Calculated properties

PBEsol+U run on AgZnVO4 (I-4) finished: unit cell volume = 210.7 Å³, number of atoms in the cell = 14
HSE12+SOC run on Hf2HgN (P63/mmc) finished: unit cell volume = 131.9 Å³, number of formula units Z = 2, volume per atom = 16.48 Å³
DFT-PBE run on LaNiAlSb (Pmn21) finished: conventional cell volume (8 atoms) = 180.5 Å³, volume per atom = 22.57 Å³
r2SCAN+U run on Gd2VO5 (Cm) finished: volume of the unit cell = 196.0 Å³, number of formula units Z = 2
vdW-DF-cx run on Hf2Mo (C2/m) finished: unit-cell volume = 114.9 Å³, number of atoms in the cell = 6
SOGGA run on Pb3Sn3Se4Te2 (C2/m) finished: unit-cell volume = 685.8 Å³, number of formula units Z = 2, volume per atom = 28.58 Å³
DFT-r2SCAN run on MgHfIrAl (F-43m) finished: cell volume V (Z = 4) = 260.6 Å³
DFT (LDA) run on HfO2 (hafnium dioxide) (P42/nmc) finished: conventional cell volume = 63.84 Å³, number of atoms in the cell = 6